Computed values

Crystal, Symmetry, Method, Splitting between the highest spin-up and highest spin-down valence states [eV]
monoclinic rubidium yttrium fluoride (Rb₃YF₇), "Cm, #8", r²SCAN, 0.03